DFT results

Formula	Space group	Theory	Result
monoclinic ordered Si2.5Sn1.5C	Cm, No. 8	MACE-MPA-0 (machine-learned potential)	unit cell volume (20 atoms) 376.4 Å³
tetragonal AgGe3Sr	I4mm, No. 107	PBEsol	unit cell volume 214.3 Å³; number of formula units Z 2
orthorhombic K3S4Sb	-	rVV10	unit cell volume 916.8 Å³; number of atoms in the cell 32; volume per atom 28.65 Å³
chalcopyrite AgAlS2	I-42d	r2SCAN+rVV10	unit-cell volume (Z = 4) 335.4 Å³; volume per atom 20.96 Å³